Calculated properties

Calculations on LiPtIn₂ [Fm3̄m] with DFT (PBEsol) yield a unit-cell volume (16 atoms) of 275.4 Å³ and a volume per atom of 17.21 Å³.
Calculations on Cu₃Al₃SiSe₈ [P4̄] with PET-OMAD-S (machine-learned potential) yield a unit cell volume (15 atoms) of 327.7 Å³ and a volume per atom of 21.84 Å³.
With r2SCAN-L, we obtain for BeMgCd₂Te₄ [Cm] a cell volume of 502.5 Å³ and a number of formula units Z of 2.
Calculations on LiNi₄Ge₂ [P4₂/mnm] with r2SCAN meta-GGA yield a volume of the unit cell (Z = 2) of 180.2 Å³.
With PET-OMAD-S (machine-learned potential), we obtain for MgCu₂GeTe₃Se [Cm] a cell volume (Z = 2) of 423.0 Å³.
With r2SCAN meta-GGA, we obtain for NiMoCl₆ [R3̄] a volume of the conventional unit cell (hexagonal axes) of 511.1 Å³ and a number of atoms in the cell of 24.
With r2SCAN meta-GGA, we obtain for ZnAl₂Se₄ [I4̄2m] a unit-cell volume (14 atoms) of 336.2 Å³.
Calculations on Ge₅OSe₄ [P3̄] with r2SCAN meta-GGA yield a volume of the unit cell of 1417 Å³ and a number of atoms in the cell of 60.
Calculations on SrTaAsO6 [P312] with DFT (PBEsol) yield a unit cell volume of 121.8 Å³ and a number of atoms in the cell of 9.
With OFR2, we obtain for TiNb₃ [Fm3̄m] a volume of the unit cell (Z = 4) of 278.5 Å³.
Calculations on MgSbTe₂Br [C2/m] with MACE-MPA-0 (machine-learned potential) yield a cell volume V (Z = 4) of 676.3 Å³ and a volume per atom of 33.82 Å³.
With MS1, we obtain for SrPbBr₂Cl₂ [P4̄m2] a unit cell volume (Z = 1) of 192.5 Å³.